Computed values

## (101̄0) hexagonal GaHfPd surface (space group P6̄2c), outermost layer 2 Ga, subsurface 2 Pd and, on the other side, outermost layer Hf, subsurface Pd₂Ga₂
r2SCAN results
avg. surface energy γs: 1.88 J m⁻²
average tensile surface stress (τ11 + τ22)/2: 2.2 N/m

## EuTl3 (space group Pm-3m), (110) surface, ending in 2 Tl over EuTl and, on the other side, ending in EuTl over 2 Tl
r2SCAN results
avg. surface energy γs: 0.65 J m⁻²
average tensile surface stress (τ11 + τ22)/2: 0.4 N/m

## CrSn2 (space group Fddd), (001) surface, ending in Sn over Sn and, on the other side, ending in Sn over Cr
r2SCAN results
avg. surface energy γs: 0.62 J m⁻²
average tensile surface stress (τ11 + τ22)/2: 0.8 N/m

## (100) cubic Al₂₀Cr₂U surface (space group Fd3̄m), outermost layer 4 Al, subsurface Al and, on the other side, outermost layer 2 Al, subsurface UAl₄
r2SCAN results
avg. surface energy γs: 1.26 J m⁻²
average tensile surface stress (τ11 + τ22)/2: 2.4 N/m

## A15 Zr3Sn (space group Pm-3n), (100) surface, ending in Zr2Sn over Zr and, on the other side, ending in Zr over Zr2Sn
r2SCAN results
avg. surface energy γs: 1.58 J m⁻²
average tensile surface stress (τ11 + τ22)/2: 1.7 N/m

## Y2Co3Si5 (space group Ibam), (110) surface, ending in half a plane of Y over Si and, on the other side, ending in half a plane of Y over 2 Si
r2SCAN results
avg. surface energy γs: 1.95 J m⁻²
average tensile surface stress (τ11 + τ22)/2: 0.9 N/m

## TmMn12 (space group I-4m2), (101) surface, ending in Mn over 2 Mn and, on the other side, ending in Mn over TmMn2
r2SCAN results
avg. surface energy γs: 1.79 J m⁻²
average tensile surface stress (τ11 + τ22)/2: 0.5 N/m

## (001) orthorhombic IrMnZr surface (space group Imma), outermost layer Zr, subsurface 2 Ir and Zr and, on the other side, outermost layer 2 Mn, subsurface Zr
r2SCAN results
avg. surface energy γs: 2.31 J m⁻²
average tensile surface stress (τ11 + τ22)/2: 2.1 N/m

## (101̄0) hexagonal Au₂Ga₂HfZr surface (space group P6̄m2), outermost layer half a layer of Au, subsurface 2 Ga and, on the other side, outermost layer half a layer of Au, subsurface HfZr
r2SCAN results
avg. surface energy γs: 1.91 J m⁻²
average tensile surface stress (τ11 + τ22)/2: 2.8 N/m

## BaMg4Si3 (space group P4/mmm), (100) surface, ending in BaMg2Si over Mg2Si2 and, on the other side, ending in Mg2Si2 over BaMg2Si
r2SCAN results
avg. surface energy γs: 1.00 J m⁻²
average tensile surface stress (τ11 + τ22)/2: 0.5 N/m

## (101̄1) trigonal CaS₃Sc₂ surface (space group P3̄m1), outermost layer Ca, subsurface S and, on the other side, outermost layer S, subsurface Sc
r2SCAN results
avg. surface energy γs: 0.90 J m⁻²
average tensile surface stress (τ11 + τ22)/2: 0.9 N/m

## (001) monoclinic Cu₂HgIn₂S₅ surface (space group Cm), outermost layer half a layer of Cu, subsurface S
r2SCAN results
avg. surface energy γs: 0.46 J m⁻²
average tensile surface stress (τ11 + τ22)/2: 0.3 N/m